Calculated properties

When conduction electrons in KCaBe2B2O6F in P-31c is calculated with HSE06 + spin-orbit coupling, the maximum S²σ/τ at room temperature is 3.2 ×10¹⁰ W/(m K² s). When amorphous Zn0.8Zr0.2O1.2 on GaN is calculated with r2SCAN with hybrid band edges (remark: a learned potential made the glass), the hole injection barrier is 0.669 eV.